Computed values

At the r2SCAN level, CeOsSi (P4/nmm, No. 129) (remark: metallic, and in good metals electrons carry most of the heat) shows a B/G of 1.82, a speed of longitudinal sound waves of 3.88 km/s, a transverse speed of sound of 2.19 km/s, an average sound speed v_avg of 2.43 km/s, a Debye temperature (ΘD) of 265 K and a κ_min of 0.61 W m-1 K-1.
According to r2SCAN+U, F₆InMnNa (P4₂nm, No. 102) has a Vzz at the Na nucleus of 0.61 ×10²¹ V/m², an EFG asymmetry (Na) of 0.83, an absolute value of eQV_zz/h at the sodium nucleus of 1.54 MHz, a highest Na NQR frequency of 0.853 MHz, a Vzz at the Mn nucleus of 2.09 ×10²¹ V/m² and an EFG asymmetry (Mn) of 0.20.
At the r2SCAN level, CrFe₂Rh₂ (C2/c, No. 15) shows a magnetisation μ0M of 0.66 T and a spin polarization P at the Fermi energy of -31 %.
At the r2SCAN level, Ir₇W (Fm3̄m, No. 225) shows an average volume per atom of 14.3 Å³/atom.
At the r2SCAN level, Ca2GeP2 (P21/c) shows an average volume per atom of 22.7 Å³/atom.
According to r2SCAN, IrPZr (Pnma, No. 62) has an average volume per atom of 15.4 Å³/atom.
At the r2SCAN+rVV10 level, BBr₂CsF₄Pb (P4̄m2, No. 115) shows a valence-band separation Ev1 − Ev2 of 1.13 eV.
According to r2SCAN, Pt₃SiSr (C2/m, No. 12) has a partial DOS of Sr 4d states at EF per eV and Sr atom of 0.22, a partial DOS of Pt 5d states at EF per eV and Pt atom of 0.30 and a partial DOS of Si 3p states at EF per eV and Si atom of 0.36.
At the LDA level, Pd₅SSc (P4/mmm, No. 123) shows a ΔHf of -0.67 eV/atom.
According to r2SCAN, AuCsHg (Pmma, No. 51) has a density of states at the Fermi level with spin-orbit coupling of 0.29 per eV per atom.
At the HSE06 level, the (010) surface of FePtCu (Imm2) (9.1 Å film) (remark: doubtful: it includes the strain energy of another functional's geometry) shows a specific surface energy of 1.83 J/m².
According to r2SCAN, CSc₂Si₂W₂ (C2/m, No. 12) has a number of electrons in occupied 3d states per Sc atom of 1.8, a mean energy of the filled scandium 3d states measured from the Fermi level of -2.34 eV, a number of electrons in occupied 5d states per W atom of 5.1, a mean energy of the filled tungsten 5d states measured from the Fermi level of -3.13 eV, a number of electrons in occupied 3p states per Si atom of 3.1 and a mean energy of the filled silicon 3p states measured from the Fermi level of -3.69 eV.
At the r2SCAN+rVV10 level, C17H12N2O (P-1) shows a number of electrons in occupied 2p states per C atom of 2.7, an occupied C 2p band centre relative to the VBM of -4.66 eV, a number of electrons in occupied 1s states per H atom of 0.7, an occupied H 1s band centre relative to the VBM of -5.43 eV, a number of electrons in occupied 2p states per O atom of 4.1 and an occupied O 2p band centre relative to the VBM of -4.66 eV.
At the rVV10 level, C₃H₅N₃O₈ (Cmc2₁, No. 36) (ε_biax = -1.5% in the (001) plane) (remark: doubtful) shows a directionally averaged hole effective mass (harmonic mean) of 6.388 m0.
At the r2SCAN level, YO2 (P-1) shows a frequency of the lowest Γ-point optical mode (negative values denote imaginary frequencies) of 72.82 1/cm.
At the r2SCAN+rVV10 level, rucklidgeite (Bi₂PbTe₄) (at T = 300 K) shows a 50% thermal conductivity accumulation frequency of 25 1/cm and a 90% thermal conductivity accumulation frequency of 80 1/cm.
According to r2SCAN, the Pb_Ag defect in AgIn (P6/mmm, No. 191) (1 of 18 replaced) has a density of states N(E) averaged over approximately EF ± 0.4 eV of 0.322 states/eV per atom.
According to r2SCAN, Ge₂Ni₆P (P6̄2m, No. 189) has a CIELAB lightness of 80, a CIE a* of 0.00, a b* coordinate in CIELAB colour space of 6 and a chroma C* of 6.
According to HSE06, the neutral Ga_Sn defect (site 1 of 2) in GaMg₄Sn₃ (P4/mmm, No. 123) (32-atom simulation cell, with respect to the elemental phases) (remark: doubtful: it includes the strain energy of another functional's geometry) has a formation enthalpy of -0.10 eV.
At the r2SCAN+rVV10 level, the Ca₂HN (112̄0) surface (R3̄m, No. 166) (14.1 Å thick film) shows a specific surface energy of 1.40 J/m².
At the r2SCAN+rVV10 level, the 193Ir Mössbauer spectrum of Bi₆IrPd (R3̄, No. 148) shows an Ir Mössbauer isomer shift with respect to iridium metal of -0.33 mm/s.
At the LDA level, AlCuPd₂ (Fmmm, No. 69) shows a density of states N(E) averaged over approximately EF ± 0.4 eV of 0.264 states/eV per atom.
Experiment gives Ga3Ho (δ, β-PuAl3 type, P63/mmc) a density of 8.26 g/cm³ (X-ray diffraction). According to r2SCAN, L12 Ga₃Ho has an elastic shear modulus of 41.2 GPa, a Young's modulus (Y) of 105 GPa, a ν of 0.27, a density of 8.29 g/cm³, a modulus of hydrostatic compression of 75.9 GPa and an AU of 0.00.
According to r2SCAN+rVV10, P3̄m1 ZrSe₂(0001) with a Pm3̄m SrTiO₃(100) overlayer has a shortest film–substrate distance of 3.09 Å.
According to r2SCAN+U and HSE06, As₂O₇V (P2₁, No. 4) has a frequency ω of the strongest infrared-active mode of 767 1/cm, a maximum IR mode intensity of 1966 km/mol, a total infrared absorption intensity of 12124 km/mol and a max. polar LO freq. of 985 1/cm.
According to HSE03, the Pt₂W (001) surface (Cmcm, No. 63) (4.5 Å thick film) has an electron work function of 5.19 eV.
At the r2SCAN level, ScHf3Co4 (Pmmm) shows an average net Bader charge per Sc atom of 1.48 e, an average net Bader charge per Hf atom of 1.37 e and an average net Bader charge per Co atom of -1.39 e.
At the r2SCAN level, B₂O₆SnZn (R3̄, No. 148) shows an average on-site harmonic force constant for zinc of 120 N/m, an average on-site harmonic force constant for tin of 423 N/m, an average on-site harmonic force constant for boron of 623 N/m and an average on-site harmonic force constant for oxygen of 348 N/m.
At the r2SCAN+SOC level, CrFeNb (Imma, No. 74) shows an orbital magnetic moment of niobium with spins along the b axis of 0.001 μ_B and an orbital magnetic moment of chromium with spins along the b axis of -0.012 μ_B.
At the r2SCAN+U level, CuO₁₄P₄Sc₂ (P2₁/c, No. 14) shows a Vzz at the Cu nucleus of -11.6 ×10²¹ V/m², an EFG asymmetry (Cu) of 0.06, an absolute value of eQV_zz/h at the copper nucleus of 61.5 MHz, a highest Cu NQR frequency of 30.8 MHz, a Vzz at the Sc nucleus of -2.12 ×10²¹ V/m² and an EFG asymmetry (Sc) of 0.47.
According to r2SCAN, Al₇Ca₆O₁₆ (I4̄3d, No. 220) (at T = 300 K) has a cubic force at classical thermal amplitudes (% of harmonic) of 16, a percent 4-phonon contribution to τ⁻¹ of heat-carrying phonons of 3 and a tunnelling contribution as a percentage of thermal conductivity of 18.
At the r2SCAN level, Al₃FeIr₄ (P4/mmm, No. 123) shows a density of 14 g/cm³.